Calculated properties

Compound  Space group  Method  Cell volume [Å³]  Number of formula units Z
MnFeNi  P3m1  PBEsol  30.52  1